Simulation summary

CsTiBO4 [Imm2, no. 44] was studied in r²SCAN, static, by perturbation theory, where its directional maximum of static d_SHG for like polarizations equals 6.51 pm/V and its static Kurtz–Perry coefficient dKP equals 4.78 pm/V.
LaOs2Si2 [I4/mmm] (wavelength: 633, thickness: 10) was studied in r2SCAN, where its CIELAB chroma C*ab equals 4, its planar-surface αs equals 52 %, its light transmittance τv of a layer of thickness 10 nm under daylight illumination equals 38 %, its hyperbolic bandwidth equals 0.00 eV and its ΔR between polarizations at 633 nm equals 7 points.
LiTl4GaO4 [I-4, no. 82] was studied in r2SCAN, where its average volume per atom equals 19 Å3/atom.
Within LDA, ScAlN2 [P4/mmm] is found to have an electron band mass of 0.18 m₀.
Within PBE, MgPtGe [F-43m] is found to have an average volume per atom of 19 Å3/atom.
Within r2SCAN, CsMoAsO6 [P43, no. 78] is found to have an average volume per atom of 14 Å3/atom.
SnTe [Pnma, no. 62] was studied in vdW-DF-cx, where its net magnetic moment μ equals 0.0 Bohr magnetons per atom.
Within r²SCAN+rVV10, M-type LuTaO4 [C2/c, no. 15] is found to have a net magnetic moment μ of 0.0 Bohr magnetons per atom.
GaAs containing 10^17.65 Zn atoms/cm³, grown at 800 °C and anion richness 0.7 (0 = anion-poor, 1 = anion-rich) was studied in r²SCAN (remark: in holes, at the solubility limit), where its log₁₀(doping limit/cm⁻³) equals 20.67.
Within r²SCAN+U, K3CoO2(O2) [Pmma] is found to have a largest local moment of 2.30 μ_B, a Js of 0.30 T, an absolute DOS spin polarization at EF of 100 % and an energy by which FM order is favored over the best competing order of 25 meV per magnetic atom.
BaGeO3 [P212121] was studied in PBE, where its volumetric mass density equals 4.85 g/cc, its energy above the lowest-energy combination of other phases equals -38 meV/atom and its cohesive energy equals 5.27 eV per atom. In the lab, BaGeO3 (hexagonal) shows a density of 4.73 g/cm³.
rutile TiO2 was studied in LDA, where its calculated min. direct gap equals 1.775 eV. Experimentally, it has a smallest direct gap of 3.2 eV (rutile).
Within r2SCAN, Sc2ZrSi2 [P4/mbm] is found to have an average volume per atom of 19 Å3/atom.
Zr4IrBi2 [I4/mcm, no. 140] was studied in r2SCAN, where its formation energy from the elements equals -0.6 eV per atom.
Within r2SCAN, defect chalcopyrite ZnGa2S4 [I-4, no. 82] (temperature: 300, doping: 19) is found to have a m*_cond (10¹⁹ electrons/cm³, 300 K) of 0.27 m₀, a Nv*K* (n-type, 10¹⁹ cm⁻³, 300 K) of 0.9, a maximum n-type power factor along the best axis at 300 K (τ = 10 fs) of 2.1 μW/(cm K²), a conductivity effective mass m*c for 10¹⁹ cm⁻³ p-type doping at 300 K of 1.09 m₀, a p-type complexity factor Nv*K* at 300 K and p = 10¹⁹ cm⁻³ of 6.3 and a maximum p-type power factor along the best axis at 300 K (τ = 10 fs) of 28.1 μW/(cm K²).
Within r2SCAN, V4C2N [P4122, no. 91] is found to have a formation energy from the elements of -0.8 eV per atom.